At the DFT-r2SCAN level, GdIn₃O₆ (Pca2₁, orthorhombic) shows a unit cell volume (Z = 4) of 522.8 Å³.
According to DFT (LDA), BTe (P3̄m1, trigonal) has a unit cell volume (Z = 2) of 80.63 Å³.
According to HSEsol, NbSe₄Tl₃ (I4̄3m, cubic) has a unit cell volume of 477.4 Å³ and a number of atoms in the cell of 16.
According to DFT-r2SCAN, Mo₂ScSn₆ (C222, orthorhombic) has a unit cell volume of 370.8 Å³ and a number of atoms in the cell of 18.